We ran PBE on B₆CeCo₂ (Immm, #71) and found that its unit cell volume (18 atoms) is 162.0 Å³ and its volume per atom is 9.000 Å³. We ran r2SCAN+SOC on Cd3HgBi4As4 (P3m1) and found that its volume of the conventional unit cell is 321.7 Å³ and its number of formula units Z is 1. When ordered Sc₀.₅In₀.₅N (P4/mmm, #123) is calculated with LDA, the unit cell volume is 46.90 Å³, the number of atoms in the cell is 4 and the volume per atom is 11.73 Å³. When CoCuNiPt (P4mm, #99) is calculated with PET-OMat-S (machine-learned potential), the unit-cell volume is 49.56 Å³ and the number of atoms in the cell is 4. We ran PBE on Cd₃Ga₂O₈Si (Cm, #8) and found that its unit cell volume is 345.5 Å³ and its number of formula units Z is 2. We ran PET-MAD-S 1.6 (machine-learned potential) on AlBGaInSb₄ (Cm, #8) and found that its unit cell volume (16 atoms) is 440.1 Å³ and its volume per atom is 27.51 Å³. We ran PBEsol on CdLi₂Pb₂Sn (R3m, #160) and found that its cell volume (hexagonal axes, Z = 3) is 422.0 Å³. We ran r2SCAN on HfNb₄O₈ (Cmce, #64) and found that its unit cell volume is 637.5 Å³ and its number of formula units Z is 4. We ran r2SCAN on Pd₃Sc₂Sr (P4/mmm, #123) and found that its unit-cell volume (6 atoms) is 121.1 Å³. We ran PET-OMat-S (machine-learned potential) on Sr4Ag2N (I4/mmm) and found that its unit cell volume is 441.1 Å³ and its number of atoms in the cell is 14. We ran MACE-MPA-0 (machine-learned potential) on otavite (cadmium carbonate) (R-3c, #167) and found that its unit cell volume (hexagonal axes) is 359.4 Å³ and its number of formula units Z is 6. When AlAu₂Hf (Fm-3m, #225) is calculated with PBEsol, the unit cell volume (16 atoms) is 279.8 Å³. When Ag3AlB8 (P6/mmm) is calculated with MS-B86bl, the volume of the conventional unit cell is 120.5 Å³ and the number of formula units Z is 1. When CuNi₆Zn₃ (P2₁/m, #11) is calculated with r2SCAN, the cell volume V is 224.6 Å³ and the number of formula units Z is 2. When AcNiSi₃ (I4mm, #107) is calculated with PBEsol, the cell volume V is 174.8 Å³ and the number of atoms in the cell is 10. When C₆Gd₂P (P-3m1, #164) is calculated with r2SCAN, the volume of the conventional unit cell (9 atoms) is 119.3 Å³ and the volume per atom is 13.26 Å³.